{"formula": "monoclinic FeCrZr", "sg": "C2/m, #12", "xc": "DFT-r2SCAN", "mean atoms-in-molecules (AIM) charge on Zr [e]": 1.24, "mean atoms-in-molecules (AIM) charge on Cr [e]": -0.32, "mean atoms-in-molecules (AIM) charge on Fe [e]": -0.93}
{"formula": "triclinic C₁₅H₁₃N₃O₂S", "sg": "P1̄, #2", "xc": "r2SCAN+rVV10", "mean atoms-in-molecules (AIM) charge on C [e]": 0.07, "mean atoms-in-molecules (AIM) charge on H [e]": 0.10, "mean atoms-in-molecules (AIM) charge on O [e]": -1.38, "mean atoms-in-molecules (AIM) charge on N [e]": -0.83, "mean atoms-in-molecules (AIM) charge on S [e]": 2.93}
{"formula": "Ca6Au5Sn", "sg": "Immm", "xc": "DFT-r2SCAN", "mean atoms-in-molecules (AIM) charge on Ca [e]": 1.38, "mean atoms-in-molecules (AIM) charge on Au [e]": -1.38, "mean atoms-in-molecules (AIM) charge on Sn [e]": -1.38}
{"formula": "triclinic Mo₅W₂V₂", "sg": "P1̄, #2", "xc": "DFT-r2SCAN", "mean atoms-in-molecules (AIM) charge on V [e]": 0.63, "mean atoms-in-molecules (AIM) charge on W [e]": -0.25, "mean atoms-in-molecules (AIM) charge on Mo [e]": -0.15}